Formula & Space group & Method & Result \\
\hline
RbMg$_6$(BF$_4$)F$_{12}$ & C2/m & GGA-PBEsol & net magnetization 0.00 μB per atom \\
C$_{13}$H$_{17}$N$_7$O & P-1 & r2SCAN+rVV10 & energy spacing of the two uppermost valence bands 0.01 eV \\
La$_2$Pd$_4$GaP$_3$ & P-4m2 & r²SCAN & ε$_2$ at 3 eV excluding the intraband (Drude) term 10; ε$_2$ at 5 eV excluding the intraband (Drude) term 7.5 \\
UReB$_4$ & Pbam & r²SCAN & number of electrons in occupied 2p states per B atom 2.4; normalized first moment of the occupied B 2p projected density of states about E$_F$ -5.04 eV \\